{"formula": "NaAlSi", "sg": "P63/mmc", "xc": "DFT-PBEsol", "remark": "doubtful: two programs disagree under PBEsol", "c-axis lattice thermal conductivity at 300 K [W/m·K]": 1.292}
{"formula": "L12 CrPt3", "sg": "Pm-3m", "xc": "HSEsol", "largest on-site spin moment [μ_B]": 3.374, "measured": "ordered moment = 2.22 μB (for Cr, 300 K, ordered alloy)"}
{"formula": "KLaGeS4", "sg": "P21", "xc": "r2SCAN+rVV10", "spontaneous electric polarisation (P_s) [μC/cm²]": 7.5, "upper bound on the polarization switching barrier [meV/atom]": 2.2, "upper limit on the depth of the polar energy well [meV/atom]": 2.2, "intrinsic coercive field E_c (upper bound) [MV/cm]": 2.8, "E_nonpolar − E_polar [meV/atom]": 2.2}
{"formula": "MgTiN2", "sg": "I41/amd", "xc": "DFT-r2SCAN", "net spin moment [μB/atom]": 0.00}
{"formula": "La2Rh6As3", "sg": "P-62m", "xc": "DFT-r2SCAN", "magnetisation μ_0M [T]": 0.051, "spin polarisation P(E_F) [%]": 59}
{"formula": "ZrMnO4", "sg": "P21/c", "case": "P = 6 GPa", "xc": "AK13", "largest on-site spin moment [μ_B]": 2.884}
{"formula": "Ba3Ta2VO9", "sg": "P-3m1", "case": "for T = 300 K", "xc": "r2SCAN+U", "κ_lat (a axis) [W/m·K]": 7.6, "lattice thermal conductivity along the b axis [W/m·K]": 7.6, "lattice thermal conductivity κ_l in the c direction [W/m·K]": 6.5}
{"formula": "BaAsS2", "sg": "P21/c", "xc": "r2SCAN+rVV10", "electric field gradient (EFG) V_zz at barium nuclei [×10²¹ V/m²]": 6.99, "Ba quadrupolar asymmetry parameter η_Q": 0.68, "abs(C_Q) for Ba [MHz]": 39.9, "frequency of the uppermost Ba NQR line [MHz]": 21.4, "electric field gradient (EFG) V_zz at arsenic nuclei [×10²¹ V/m²]": -16.3, "As quadrupolar asymmetry parameter η_Q": 0.61}
{"formula": "Ni3Ga2Al", "sg": "P-3m1", "xc": "DFT-r2SCAN", "electric field gradient (EFG) V_zz at gallium nuclei [×10²¹ V/m²]": 0.36, "Ga quadrupolar asymmetry parameter η_Q": 0.00, "abs(C_Q) for Ga [MHz]": 1.49, "frequency of the uppermost Ga NQR line [MHz]": 0.743, "electric field gradient (EFG) V_zz at aluminum nuclei [×10²¹ V/m²]": -0.17, "Al quadrupolar asymmetry parameter η_Q": 0.00}
{"formula": "BiNbO4", "sg": "I41/a", "xc": "DFT-PBEsol", "remark": "doubtful: the cell is unstable against strain in DFT", "C11 [GPa]": 196.5, "C12 [GPa]": 136.0, "C13 [GPa]": 72.62, "C33 [GPa]": 163.2, "C44 [GPa]": 25.76}
{"formula": "AgHgPS4", "sg": "Pc", "case": "electrons", "xc": "r2SCAN+SOC", "600 K Seebeck coefficient when doped to 1e+18 carriers per cubic centimeter [μV/K]": -444, "600 K Seebeck coefficient when doped to 1e+19 carriers per cubic centimeter [μV/K]": -252, "600 K Seebeck coefficient when doped to 1e+20 carriers per cubic centimeter [μV/K]": -103, "600 K Seebeck coefficient when doped to 1e+21 carriers per cubic centimeter [μV/K]": -68}
{"formula": "TiSn3O8", "sg": "Immm", "case": "Al_Ti defect, at the allowed chemical potentials that minimize its formation energy", "xc": "r2SCAN with HSE06 band edges", "remark": "further charges may be stable", "ΔE_f(q = +1) with the Fermi energy at the VBM [eV]": 1.81, "ΔE_f(q = 0) with the Fermi energy at the VBM [eV]": 1.68, "ΔE_f(q = -1) with the Fermi energy at the VBM [eV]": 2.45}
{"formula": "NaHgSbSe4", "sg": "I-4", "case": "cell parameters taken from NaHgSbS4", "xc": "MACE-MPA-0 (machine-learned potential)", "softest optical mode frequency at q = 0 (negative if unstable) [cm^-1]": 31.67}
{"formula": "Na2LiMg2In3", "sg": "P-4m2", "case": "(101) surface", "xc": "DFT-r2SCAN", "surface energy [J/m²]": 0.45}
{"formula": "HTB-FeF3", "xc": "r2SCAN+U shifted to the HSE06 gap", "direct absorption onset at α = 1 μm⁻¹ [eV]": 5.10, "computed absorption threshold measured from the band-gap energy [eV]": 0.07, "direct absorption onset at α = 10 μm⁻¹ [eV]": 5.53, "α_direct at λ = 589 nm [per μm]": 0.00, "ideal PCE at 0.5 μm absorber thickness (direct transitions only) [%]": 0.0}
{"formula": "Cs2SrCrCl6", "sg": "I4/mmm", "xc": "r2SCAN+U+rVV10 shifted to the HSE06 gap", "long-wavelength limit of the optical refractive index n_∞": 1.66, "ε_inf": 2.77, "n at 589 nm": 1.68, "birefringence in the long-wavelength limit": 0.020, "refractive-index anisotropy at 589 nm": 0.023, "Abbe's number": 46}
{"formula": "SbOCl", "sg": "C2/m", "xc": "r2SCAN+SOC", "r2SCAN E_g w/ SOC [eV]": 3.29}
{"formula": "half-Heusler MgPtSn", "xc": "DFT-PBEsol", "mass density [g cm⁻³]": 9.07, "electronic DOS g(E_F) [per eV per atom]": 0.43}
{"formula": "Pd5AgZn6", "sg": "Cmmm", "xc": "DFT-r2SCAN", "interband ε_2 averaged over 800–2500 nm": 15}
{"formula": "La2Ti3VO10", "sg": "C222", "xc": "r2SCAN+U", "net spin moment [μB/atom]": 0.19}
{"formula": "SrCaMgP2", "sg": "Cmc21", "xc": "DFT-HSE06", "computed band gap [eV]": 1.76}
{"formula": "SrSbTe2F", "sg": "P4/nmm", "xc": "r2SCAN+rVV10", "exfoliation energy [meV/Å^2]": 28.8, "exfoliation energy E_exf [meV/atom]": 53, "monolayer work function [eV]": 4.87, "monolayer thickness between outermost atomic centers [angstrom]": 12.30, "strain ε of the layer when freed from the bulk [%]": -0.3}
{"formula": "ordered LaP0.5Sb0.5", "sg": "P4/mmm", "xc": "DFT-HSE06", "density of states N(E) averaged over approximately E_F ± 0.2 eV [states/eV per atom]": 0.050}
{"formula": "CaCr2HfO6", "sg": "R3", "xc": "r2SCAN+U", "Cr spin moment magnitude (with SOC) [μ_B]": 2.41}